Crystal  Symmetry  Case  Functional  Result
Y₃Bi₂Se  P-3m1  -  r2SCAN+rVV10  Re ε_r at 633 nm wavelength 11; Im(ε) at 633 nm 11
Sr₂PdHfO₆  P2₁/c  absolute temperature 600 K  r2SCAN  100 × F_cubic/F_harmonic at classical thermal displacements 21; percentage contribution of four-phonon processes to the scattering of heat-carrying phonons 17; percentage of κ_lat carried by phonon coherences 31